Calculated properties

DFT-HSE06 gives In5GaP4Sb2 (space group Pmm2) (+1.6% biaxial strain in the (010) plane) a calculated energy gap of 0.30 eV.